First-principles data

Formula & Symmetry & Method & Volume-normalized absorption cross section of a small nanosphere in water (400–700 nm) [μm²/μm³] & Volume-normalized absorption cross section of a small nanosphere in water (700–1350 nm) [μm²/μm³] \\
\hline
Sn$_{2}$AgSr$_{2}$ & C2/m & r²SCAN & 14 & 5.4 \\
BiSn$_{5}$Sb$_{4}$ & I4/mmm & r2SCAN+rVV10 & 5.0 & 1.4 \\